crystal & symmetry & functional & unit-cell volume [Å³] & number of atoms in the cell & volume per atom [Å³] \\
\hline
Na₂PtS₂ & Cmc2₁ & r2SCAN+rVV10 & 392.6 & 20 & 19.63 \\